We ran DFT-PBEsol on BInSb2 [C222] and found that its lowest q = 0 optical phonon frequency ν_opt (minus sign if imaginary) is 22.88 cm⁻¹.
We ran DFT-r2SCAN on ordered Zr0.5Ti0.5GeO4 [C222] and found that its lowest q = 0 optical phonon frequency ν_opt (minus sign if imaginary) is 119.3 cm⁻¹, its mean κ_lat (T = 300 K) is 10.60 W/mK and its direction-averaged lattice contribution to the thermal conductivity at 300 K with every element isotopically pure is 10.70 W/mK.
We ran MACE-MPA-0 (machine-learned potential) on Co6LuScTi4 [I4/mmm] (at 2.5 GPa) and found that its lowest q = 0 optical phonon frequency ν_opt (minus sign if imaginary) is 76.93 cm⁻¹.
We ran DFT-HSE06 on L12 AlCu3 [Pm-3m] (at 3 GPa) and found that its lowest q = 0 optical phonon frequency ν_opt (minus sign if imaginary) is 162.2 cm⁻¹.